DFT results

r2SCAN+rVV10 predicts that a film of cubic PrHg(100) on monoclinic InGa$_3$N$_4$(010) [wurtzite (11-20)] has a shortest film–substrate distance of 2.25 angstrom and an interface dipole barrier of -1.45 eV.

r2SCAN+rVV10 predicts that a film of cubic ScB$_{12}$(111) on hexagonal Pt$_2$Si$_3$(0001) has a shortest film–substrate distance of 2.06 angstrom.

r2SCAN+rVV10 predicts that a film of cubic Nb$_3$Sn(110) on cubic BP(110) has a shortest film–substrate distance of 2.24 angstrom and an interface dipole barrier of -1.10 eV.

r2SCAN+rVV10 gives a film of cubic PdSb$_2$(111) on rhombohedral RbTmO$_2$(0001) a shortest film–substrate distance of 3.59 angstrom and an interface dipole barrier of 3.30 eV.

r2SCAN+rVV10 gives a film of orthorhombic Co$_2$Si(100) on orthorhombic Rb$_2$PtS$_2$(001), fit 2 a shortest film–substrate distance of 2.23 angstrom and an interface dipole barrier of 3.77 eV.

r2SCAN+rVV10 gives a film of tetragonal FeNi(001) on hexagonal MoTe$_2$(0001) a shortest film–substrate distance of 2.46 angstrom and an interface dipole barrier of 0.18 eV.

r2SCAN+rVV10 predicts that P2/c Lu2WO6(001) on R3c BiAlO3(11-20) has a shortest film–substrate distance of 1.87 angstrom.

r2SCAN+rVV10 predicts that a film of cubic PtIn$_2$(111) on cubic ScN(100) has a shortest film–substrate distance of 2.37 angstrom and an interface dipole barrier of 0.90 eV.

r2SCAN+rVV10 predicts that a film of cubic HfN(100) on triclinic In$_4$Sn$_3$O$_{12}$(01$\bar{1}$) has a shortest film–substrate distance of 1.94 angstrom and an interface dipole barrier of -2.68 eV.

r2SCAN+rVV10 predicts that a film of hexagonal NbB$_2$(10$\bar{1}$1) on hexagonal CdSe(0001)A has a shortest film–substrate distance of 2.06 angstrom and an interface dipole barrier of 0.26 eV.

r2SCAN+rVV10 gives a film of hexagonal TiB$_2$(0001) on tetragonal CaMoO$_4$(001), fit 2 a shortest film–substrate distance of 1.87 angstrom and an interface dipole barrier of 0.671 eV.

r2SCAN+rVV10 predicts that a film of rhombohedral Bi(01$\bar{1}$5) on rhombohedral B$_6$P(10$\bar{1}$1) has a shortest film–substrate distance of 2.35 angstrom and an interface dipole barrier of -1.87 eV.

r2SCAN+rVV10 predicts that P63/mcm Sc5Ge3(0001) on P63mc AlN(10-10) has a shortest film–substrate distance of 2.06 angstrom and an interface dipole barrier of -0.69 eV.

r2SCAN+rVV10 gives a film of monoclinic NbSb$_2$(001) on rhombohedral CaPdF$_6$(01$\bar{1}$2) a shortest film–substrate distance of 1.95 angstrom and an interface dipole barrier of -3.79 eV.

r2SCAN+rVV10 predicts that a film of cubic Pt(111) on orthorhombic Si$_2$N$_2$O(100) has a shortest film–substrate distance of 2.05 angstrom.

r2SCAN+rVV10 gives a film of cubic TiN(100) on cubic Na$_2$S(110), fit 2 a shortest film–substrate distance of 2.65 angstrom and an interface dipole barrier of 0.395 eV.

r2SCAN+rVV10 gives F-43m GaN(110) on P-43m Cu3VSe4(110) a shortest film–substrate distance of 1.95 angstrom.

r2SCAN+rVV10 gives I41md NbP(001) on P63/mmc LiO(10-12) a shortest film–substrate distance of 1.86 angstrom.

r2SCAN+rVV10 gives a film of tetragonal TiAl(110) on orthorhombic SrBi$_2$Ta$_2$O$_9$(100) a shortest film–substrate distance of 1.75 angstrom and an interface dipole barrier of -1.95 eV.

r2SCAN+rVV10 predicts that a film of cubic Al(111) on trigonal Sm$_2$O$_2$S(0001), fit 2 has a shortest film–substrate distance of 1.89 angstrom and an interface dipole barrier of 1.70 eV.

r2SCAN+rVV10 predicts that a film of orthorhombic Cr$_3$C(010) on hexagonal AgCoO$_2$(0001) has a shortest film–substrate distance of 2.57 angstrom and an interface dipole barrier of 0.44 eV.

r2SCAN+rVV10 predicts that a film of hexagonal Zr$_5$Si$_3$(10$\bar{1}$0) on cubic BN(110) has a shortest film–substrate distance of 2.14 angstrom and an interface dipole barrier of -1.04 eV.

r2SCAN+rVV10 gives a film of hexagonal Nb$_2$GaC(10$\bar{1}$0) on tetragonal YPO$_4$(100) a shortest film–substrate distance of 2.11 angstrom and an interface dipole barrier of 0.437 eV.

r2SCAN+rVV10 gives a film of cubic ScAl$_3$(100) on orthorhombic Sc$_2$Se$_3$(111) a shortest film–substrate distance of 2.57 angstrom and an interface dipole barrier of -1.21 eV.